C9H8N4 (space group P42/n) by r2SCAN+rVV10 => Bader volume averaged over C sites 12.1 Å^3, Bader volume averaged over H sites 5.5 Å^3, Bader volume averaged over N sites 16.9 Å^3
CoPd9Cu2 (space group P4/mmm) by N12 (remark: not the ground state) => DOS within ~0.4 eV of E_F 1.185 states/eV per atom, spin polarisation in the vicinity of the Fermi level -27.67 %, maximum spin magnetic moment on a single atom 1.942 μB
MnRh4Al3 (space group I4/mmm) by DFT (r2SCAN) => Re(ε) at 633 nm 2.5, imaginary part of the dielectric function at 633 nm 18
Sc3BiN (space group Pm-3m), on the lattice of Sc3InN by MS2 => DOS within ~0.2 eV of E_F 0.834 states/eV per atom
ordered ZnGeAs1.5P0.5 (space group C2), substitutional oxygen impurity at the phosphorus site by hybrid DFT (HSE06) => ε(+/0) − E_v 0.39 eV, E_c − ε(+/0) 0.96 eV, ε(0/-) − E_v 0.59 eV, E_c − ε(0/-) 0.76 eV
B2AsP (space group P-4m2), (1,1) superlattice by M06-SX => calculated E_gap 1.72 eV
CaRu2GeAs (space group I4mm), +1% (100) biaxial strain by hybrid DFT (HSE06) => wavenumber of the lowest-lying optical phonon at the Brillouin zone centre (negative if imaginary) 146.1 cm^-1
Sr3In7Ga2 (space group Cmmm) by DFT (r2SCAN) => interband ε_2 at 0.5 eV 92, interband ε_2 at 0.75 eV 47, interband ε_2 at 1 eV 31, interband ε_2 at 1.25 eV 25, interband ε_2 at 1.5 eV 26, interband ε_2 at 2 eV 24